First-principles data

AuIn2 (space group Fm-3m) was studied in PBEsol, where its min. optical phonon freq. at Γ (imag. as negative) equals 115.8 cm-1.
Within PET-OMat-S (machine-learned potential), Ru5Ni (space group P-6m2) (+3.6% uniaxial strain along [1-100], other dimensions held) is found to have a min. optical phonon freq. at Γ (imag. as negative) of 80.13 cm-1.